First-principles data

RuCu8 (space group I4/mmm)
functional: DFT-r2SCAN
unit cell volume (18 atoms): 211.7 Å³

intermetallic CoPtPd₂Ni₄ (space group P4mm)
functional: DFT-PBEsol
unit cell volume (Z = 1): 97.18 Å³

T-yttrium orthotantalate (space group I4₁/a)
functional: DFT-r2SCAN
volume of the conventional unit cell: 296.2 Å³
number of formula units Z: 4

yttrium tantalum niobium oxide Y₂TaNbO₈ (space group P1)
functional: DFT-PBEsol
unit cell volume (12 atoms): 140.8 Å³